First-principles data

compound; symmetry; method; result
VCaRb₂F₆; Fm3̄m; harmonic phonons (r2SCAN+U, with PBE+U's Born charges); "softest zone-centre optic mode frequency (r²SCAN+U, negative when imaginary) 56 cm^-1; highest Γ-point phonon frequency without LO-TO splitting (r2SCAN+U) 500 cm^-1; min ωph(q) over cell-doubling q (r2SCAN+U, < 0 if imaginary) 61 cm^-1; largest imaginary phonon frequency (r2SCAN+U, reported as negative, 0 if none) 0 cm^-1; highest lattice vibrational frequency from r2SCAN with a Hubbard U correction 519 cm^-1; average phonon frequency (r2SCAN+U) 211 cm^-1"
Ru₃NbY₂; P4/mmm; DFT-r2SCAN; magnetic moment 0.00 μB per atom
ScHgAsI₂; R3m; r2SCAN+rVV10; calculated direct gap Eg^dir 0.88 eV
2H-PbI₂; -; r2SCAN+rVV10; "interlayer slip barrier per unit area 1.29 meV/Å^2; interlayer sliding barrier (at the harder gap if there are two) 1.29 meV/Å^2"